Within HSE06, La2Zn2O5 (Pnma) is found to have a calculated Eg^dir of 3.40 eV.

AlMoO3 (R3c) was studied in r2SCAN+U, where its ρ_calc equals 5.53 g/cm³ and its energy above the convex hull of competing phases equals 94 meV/atom.

O vacancy in NdBi2O4Br (P4/mmm) was studied in DD-RSH-CAM (remark: further charges may be stable; 4f levels left out), where its charge-state transition level (+1/+2) referenced to the VBM equals 2.65 eV, its charge-state transition level (+1/+2) under the CBM equals 0.02 eV, its charge-state transition level (0/+1) referenced to the VBM equals 2.67 eV and its donor ionization energy (0/+1) equals 0.00 eV.

Y₆PdSe₃S₂ (C2/m, No. 12) was studied in r2SCAN, where its bulk modulus B equals 81 GPa.

Within r2SCAN+U, Li₄MnCr₃O₈ (C2/m, No. 12) is found to have a ΔEf of -2.34 eV/atom.

L12 MnPt3 (Pm-3m) (at 600 K) was studied in r2SCAN, where its phonon frequency below which 50% of the heat is carried equals 64 cm⁻¹ and its phonon frequency below which 90% of the heat is carried equals 139 cm⁻¹.

Th2NiSi4Te2 (I4/mmm) was studied in r2SCAN, where its ΔEf equals -0.70 eV/atom.

Pm3̄m ZrRu(100)/Pa3̄ MgTe₂(100) was studied in r2SCAN+rVV10 (remark: this method failed a lab check: work of separation), where its interface separation energy equals 2.65 J m-2.

Within r2SCAN, Ca₂RuGaN (P4/mmm, No. 123) is found to have a small-sphere absorption in water over the 400–700 nm range of 24 μm²/μm³ and a small-sphere absorption in water over the 700–1350 nm range of 5.1 μm²/μm³.

Within r2SCAN+rVV10, W(PO4)2 (P-3m1) is found to have a calculated hydrostatic deformation potential of the lowest direct gap (dE/d ln V) of -2.16 eV and an incompressibility K of 64.3 GPa.

Electrons in the conduction band of Sr₄PtTi₃O₁₂ (P4/m, No. 83) was studied in r2SCAN+SOC, where its maximum power factor divided by relaxation time at 300 K equals 7.5 ×10¹⁰ W/(m K² s), its maximum power factor divided by relaxation time at 600 K equals 24 ×10¹⁰ W/(m K² s) and its maximum power factor divided by relaxation time at 900 K equals 44 ×10¹⁰ W/(m K² s).

Bi₃In₅S₁₂ (C2/m, No. 12) was studied in HSE06+SOC, where its thermopower S (undoped, T = 900 K) equals -656 μV K⁻¹.

Within r2SCAN, YAu₂(SO₄)₄ (C2/m, No. 12) (at 600 K) is found to have a frequency at which the normalised accumulated lattice thermal conductivity for 100 nm crystallites reaches 50% of 50 cm⁻¹ and a frequency at which the normalised accumulated lattice thermal conductivity for 100 nm crystallites reaches 90% of 535 cm⁻¹.

a (201̄)-oriented manganese thiochromite surface (C2/m, No. 12) was studied in HSE06, as a correction to r2SCAN+rVV10, where its surface IP_HSE06 equals 5.88 eV and its EA (HSE06, most stable surface) equals 4.03 eV.

Rb₂PdSe₂ (Immm, No. 71) was studied in r2SCAN+rVV10, where its elastic stiffness constant C44 equals 15.8 GPa, its elastic stiffness constant C55 equals 5.0 GPa and its elastic stiffness constant C66 equals 26.3 GPa.

Within r2SCAN+rVV10 shifted to the HSE06 gap, C₁₆H₁₆Np (P2₁/c, No. 14) is found to have a calculated blueshift of the absorption onset from the bandgap of 1.07 eV, an E_onset (direct absorption, α = 10/μm) of 3.80 eV, an α at 589 nm (direct transitions only) of 0.00 per μm and a η_max of an ideal 0.5 μm thick solar cell (direct transitions only) of 1.2 %.

Within PBEsol, a (110)-oriented RhNiCuGa surface (F4̄3m, No. 216) (8.2 Å film) is found to have a calculated VBM–CBM gap of 0.00 eV.

Within r2SCAN, V₂Ru₅Ir (Amm2, No. 38) is found to have a magnetic transition temperature (MFA) of 269 K.

Ag₄CdCl₈ (R3̄, No. 148) was studied in r2SCAN+rVV10, where its magnetisation μ0M equals 0.076 T and its spin polarization at the Fermi level equals -100 %.

Within r2SCAN+rVV10, AgCd₂GaSe₄ (I4̄2m, No. 121) is found to have a F_vib(50 K) of 23 meV/atom, a F_vib(100 K) of 16 meV/atom, a F_vib(200 K) of -11 meV/atom, a F_vib(298 K) of -49 meV/atom, a F_vib(600 K) of -211 meV/atom and a F_vib(1000 K) of -484 meV/atom.

Within r2SCAN, BaCa₁₄La (P4/mmm, No. 123) is found to have a d ln μ/d ln V of the magnetic moment μ of 0.33.

Within r2SCAN+rVV10, C₉H₅ClINO (P2₁/c, No. 14) is found to have an energy above the ground-state hull of 423 meV/atom, an E_coh of 5.04 eV/atom, a ρ_calc of 2.15 g/cm³ and a heat of formation with spin-orbit effects included of 0.042 eV/atom.

K₂Sn₂Se₅ (C2/c, No. 15) (at 300 K) was studied in r2SCAN+rVV10, where its lattice thermal conductivity along the a axis equals 0.68 W/m-K, its lattice contribution to the b-axis thermal conductivity equals 0.47 W/m-K and its lattice thermal conductivity κl in the c direction equals 0.79 W/m-K.

Within r2SCAN, EuBi₂O₄Cl (P4/mmm, No. 123) is found to have a basal-plane hole effective mass of 5.4 mₑ and a mh* (∥ c) of 12 mₑ.